1. Zr₂NiSn (#11): r2SCAN meta-GGA states at Fermi level with spin-orbit coupling 0.72 per eV per atom
2. IrSi₆₄ (#215): r2SCAN meta-GGA states at Fermi level with spin-orbit coupling 0.13 per eV per atom, cohesive energy with spin-orbit coupling 4.64 eV/atom
3. Hf2Pd9Ga (P4/mmm): r2SCAN meta-GGA states at Fermi level with spin-orbit coupling 0.22 per eV per atom
4. LiAu₆In (#187): r2SCAN meta-GGA states at Fermi level with spin-orbit coupling 0.27 per eV per atom